DFT results

r2SCAN+rVV10 with HSE06 band edges gives the silica(100) [I4̄2d]/monoclinic lanthanum oxyorthosilicate (101̄) heterojunction a VBO (film relative to the substrate) of -1.94 eV and a CBO (film relative to the substrate) of -0.36 eV.

r2SCAN+U+rVV10 and HSE06 predicts that cobalt(II) hexafluoroantimonate (CoSb₂F₁₂) (P1̄) has a frequency of the highest polar LO mode of 725 cm-1.

PET-OMat-S (machine-learned potential) predicts that CdHg₂Zn₂Se₅ (I4̄m2) (+1% biaxial strain in the (001) plane) has a lowest ω_opt(Γ) (< 0 if imaginary) of 24.07 cm-1.

r2SCAN meta-GGA gives BiCdIrO6 (P-31c) an EFG Vzz (Bi) of 22.2 ×10²¹ V/m², an asymmetry parameter of the electric field gradient at Bi of 0.00, a magnitude of the Bi quadrupole coupling constant of 226 MHz, a highest nuclear quadrupole resonance frequency of bismuth of 37.7 MHz, an EFG Vzz (Cd) of 1.16 ×10²¹ V/m² and an asymmetry parameter of the electric field gradient at Cd of 0.00.

r2SCAN meta-GGA predicts that the (010) surface of YCoAl2 (Cmcm) (ending in Y over 2 Al) has a perpendicular relaxation of the outermost yttrium atoms away from the slab's central plane of -0.24 Å.

r2SCAN meta-GGA predicts that CeLuSe₂ (R3̄m) has a net magnetic moment μ of 0.00 μB/atom.

r2SCAN meta-GGA gives Pt3Cr on amorphous HfO2 (remark: a learned potential made the glass) an electrode work function (WF) after interface cleavage of 4.86 eV and an unrelaxed work of adhesion of 2.03 J m-2.

r2SCAN meta-GGA gives the (100) surface of MgCuAs (P4/nmm) (ending in MgCuAs over MgCuAs) a perpendicular relaxation of the outermost magnesium atoms away from the slab's central plane of -0.18 Å, a perpendicular relaxation of the outermost copper atoms away from the slab's central plane of -0.23 Å and a perpendicular relaxation of the outermost arsenic atoms away from the slab's central plane of 0.12 Å.